| compound | symmetry | method | result |
|---|---|---|---|
| AgSe4Y5 | C2/m | r²SCAN | energy above the convex hull 15 meV atom⁻¹; cohesive energy 5.03 eV per atom; density of states at the Fermi energy 0.45 per eV per atom; unenhanced Sommerfeld coefficient γ 10.5 mJ/(mol K²); ρ_calc 5.88 g/cm3 |
| Se3TeTi2 | Pm | r2SCAN+rVV10 | energy above the convex hull 4 meV atom⁻¹; cohesive energy 4.59 eV per atom; density of states at the Fermi energy 0.24 per eV per atom; unenhanced Sommerfeld coefficient γ 3.48 mJ/(mol K²); ρ_calc 5.40 g/cm3; ΔE_f with SOC -1.185 eV per atom |
| AuIrTiZn | P4mm | r²SCAN | energy above the convex hull 53 meV atom⁻¹; cohesive energy 4.72 eV per atom; density of states at the Fermi energy 0.49 per eV per atom; unenhanced Sommerfeld coefficient γ 4.60 mJ/(mol K²); ρ_calc 13.63 g/cm3; ΔE_f with SOC -0.548 eV per atom |
| Mg2Ni3Al9 | C2/c | r²SCAN | energy above the convex hull 15 meV atom⁻¹; cohesive energy 3.89 eV per atom; density of states at the Fermi energy 0.21 per eV per atom; unenhanced Sommerfeld coefficient γ 6.9 mJ/(mol K²); ρ_calc 3.72 g/cm3 |
| Ga9LaNi2 | P6/mmm | r²SCAN | energy above the convex hull 134 meV atom⁻¹; cohesive energy 3.54 eV per atom; density of states at the Fermi energy 0.53 per eV per atom; unenhanced Sommerfeld coefficient γ 15.0 mJ/(mol K²); ρ_calc 7.09 g/cm3 |
| C2PtTi4 | Cmcm | r²SCAN | energy above the convex hull 54 meV atom⁻¹; cohesive energy 6.57 eV per atom; density of states at the Fermi energy 0.45 per eV per atom; unenhanced Sommerfeld coefficient γ 7.42 mJ/(mol K²); ρ_calc 7.45 g/cm3; ΔE_f with SOC -0.908 eV per atom |
| Ga3InTi5 | P6_3/mcm | r²SCAN | energy above the convex hull 86 meV atom⁻¹; cohesive energy 4.20 eV per atom; density of states at the Fermi energy 0.63 per eV per atom; unenhanced Sommerfeld coefficient γ 13.41 mJ/(mol K²); ρ_calc 6.27 g/cm3 |
| HfTi6In5 | Immm | r²SCAN | energy above the convex hull 35 meV atom⁻¹; cohesive energy 4.08 eV per atom; density of states at the Fermi energy 0.66 per eV per atom; unenhanced Sommerfeld coefficient γ 18.7 mJ/(mol K²); ρ_calc 7.40 g/cm3; ΔE_f with SOC -0.215 eV per atom |
| Ag2PbIrCl8 | P2/m | r2SCAN+rVV10 | energy above the convex hull 36 meV atom⁻¹; cohesive energy 3.15 eV per atom; density of states at the Fermi energy 0.52 per eV per atom; unenhanced Sommerfeld coefficient γ 14.8 mJ/(mol K²); ρ_calc 5.17 g/cm3; ΔE_f with SOC -0.840 eV per atom |
| SrRhP | P21/c | r²SCAN | energy above the convex hull 40 meV atom⁻¹; cohesive energy 4.65 eV per atom; density of states at the Fermi energy 0.33 per eV per atom; unenhanced Sommerfeld coefficient γ 2.31 mJ/(mol K²); ρ_calc 5.68 g/cm3 |
| Hf2Ni12Si7 | P-3 | r²SCAN | energy above the convex hull 28 meV atom⁻¹; cohesive energy 5.45 eV per atom; density of states at the Fermi energy 0.51 per eV per atom; unenhanced Sommerfeld coefficient γ 25.4 mJ/(mol K²); ρ_calc 8.21 g/cm3; ΔE_f with SOC -0.626 eV per atom |
| Ag2ZrIn | P4mm | r²SCAN | energy above the convex hull 99 meV atom⁻¹; cohesive energy 3.58 eV per atom; density of states at the Fermi energy 0.58 per eV per atom; unenhanced Sommerfeld coefficient γ 5.48 mJ/(mol K²); ρ_calc 8.90 g/cm3 |